Calculated properties

With r2SCAN with HSE06's shift, we obtain for amorphous As5Te81Se14 (remark: a learned potential made the glass) a n (λ = 1550 nm) of 4.628.

Calculations on the (10-14) facet of rhombohedral Zr2CN (space group R-3m, rhombohedral) with r2SCAN yield an electron work function of 2.75 eV.

With r2SCAN + spin-orbit coupling, we obtain for electrons as charge carriers in trigonal LaScTeO6 (space group P-31c, trigonal) a (PF/τ)_max (300 K) of 12 ×10¹⁰ W/(m K² s), a (PF/τ)_max (600 K) of 21 ×10¹⁰ W/(m K² s) and a (PF/τ)_max (900 K) of 23 ×10¹⁰ W/(m K² s).

Calculations on tetragonal GeAs (space group I4mm, tetragonal) with r2SCAN yield a 11 component of the elastic stiffness tensor in Voigt notation of 193 GPa, a 12 component of the elastic stiffness tensor in Voigt notation of 42.1 GPa, a 13 component of the elastic stiffness tensor in Voigt notation of 17.5 GPa, a 33 component of the elastic stiffness tensor in Voigt notation of 128 GPa, a 44 component of the elastic stiffness tensor in Voigt notation of 20.3 GPa and a 66 component of the elastic stiffness tensor in Voigt notation of 66.3 GPa.